DFT results

UFeAl₂ (Cmcm, no. 63) was studied in r²SCAN, Reuss's bound at 300 K, where its r2SCAN-calculated K_Reuss at 300 K equals 97.3 GPa.